Calculated properties

Crystal  Space group  Functional  Work function [eV]
Fe2Pt (102)  I4/mmm, No. 139  r2SCAN meta-GGA  4.51